Simulation summary

Se₅Y₆ (101̄) (C2/m), top layer Se5Y6, then Se5Y6 by r²SCAN+rVV10 → outward shift δz of outer Se atoms with respect to mid-slab 0.28 Å
Nb5Si3 (P63/mcm), (10-11) surface, ending in half a plane of Nb over Si by DFT-r2SCAN → outward shift δz of outer Nb atoms with respect to mid-slab -0.77 Å
BaAg2SnSe4 (I222), (010) surface, ending in 2 Se over BaAg2Sn by r²SCAN+rVV10 → outward shift δz of outer Se atoms with respect to mid-slab 0.10 Å
AlY₅ (100) (P4/mmm), top layer a half layer of Y₂Al, then 3 Y by DFT-r2SCAN → outward shift δz of outer Y atoms with respect to mid-slab -0.06 Å, outward shift δz of outer Al atoms with respect to mid-slab -0.31 Å
In₉Ni₄Pr₁₁ (100) (Cmmm), top layer 2 Pr, then Pr by DFT-r2SCAN → outward shift δz of outer Pr atoms with respect to mid-slab -0.18 Å
As₄Ca₃In₂ (110) (Pnnm), top layer As, then In, Ca and As by r²SCAN+rVV10 → outward shift δz of outer As atoms with respect to mid-slab -0.14 Å
Nb₅P₄Pd₄ (100) (I4/m), top layer P, then Nb and NbPd by DFT-r2SCAN → outward shift δz of outer P atoms with respect to mid-slab -0.07 Å
Ge₂LaNi₂Zr (101̄0) (P3̄m1), top layer NiGe, then LaZr by DFT-r2SCAN → outward shift δz of outer Ni atoms with respect to mid-slab -0.30 Å, outward shift δz of outer Ge atoms with respect to mid-slab -0.09 Å
AlCOSc (101̄1) (R3̄m), top layer a half layer of Sc, then O by DFT-r2SCAN → outward shift δz of outer Sc atoms with respect to mid-slab -0.16 Å
B₄Ti₃ (011) (Immm), top layer a half layer of Ti, then Ti and B by DFT-r2SCAN → outward shift δz of outer Ti atoms with respect to mid-slab -0.17 Å
AuCrS2 (R-3m), (10-11) surface, ending in half a plane of Cr over S by DFT-r2SCAN → outward shift δz of outer Cr atoms with respect to mid-slab -0.46 Å
Bi2GeS4 (Pnma), (011) surface, ending in S over BiS by r²SCAN+rVV10 → outward shift δz of outer S atoms with respect to mid-slab -0.23 Å
Ba₃BiO (100) (Pm3̄m), top layer a half layer of Ba₂O, then BaBi by r²SCAN+rVV10 → outward shift δz of outer O atoms with respect to mid-slab -0.22 Å
Lu₂MoO₆ (101) (I4̄2m), top layer LuO, then O by DFT-r2SCAN → outward shift δz of outer Lu atoms with respect to mid-slab -0.49 Å, outward shift δz of outer O atoms with respect to mid-slab 0.00 Å
H₃KLi₂O₃ (101̄) (P2₁/m), top layer H, then KH by r²SCAN+rVV10 → outward shift δz of outer H atoms with respect to mid-slab 0.18 Å
damiaoite (In₂Pt), (110) surface, top layer a half layer of In2Pt, then In2Pt by DFT-r2SCAN → outward shift δz of outer Pt atoms with respect to mid-slab -0.20 Å, outward shift δz of outer In atoms with respect to mid-slab -0.07 Å